Within r2SCAN, tetragonal As₂Pd₂Sr [I4/mmm, no. 139] is found to have an E_form of -0.85 eV/atom.